Simulation summary

Q: What does r2SCAN meta-GGA give for hexagonal Pd2Mg3Sc3 [P-62m, hexagonal]?
A: The ε2^inter(0.5 eV) is 95, the ε2^inter(0.75 eV) is 76, the ε2^inter(1 eV) is 41, the ε2^inter(1.25 eV) is 28, the ε2^inter(1.5 eV) is 24 and the ε2^inter(2 eV) is 14.

Task: estimate the r2SCAN meta-GGA result for Ba4TiSn3O12 [P4/mmm].
Answer: modulus of rigidity (G) 106 GPa and modulus of elasticity 261 GPa

Q: What does r2SCAN meta-GGA give for orthorhombic Al2PdYb [Cmcm, orthorhombic]?
A: The CIELAB lightness L* is 78, the a* value is 1, the CIELAB b* (+ yellow, − blue) is 3 and the CIELAB chroma is 3.

Q: What does r²SCAN+rVV10 give for Cu2CdSnTe2Se2 [C2]?
A: The E_f is -0.3 eV/atom.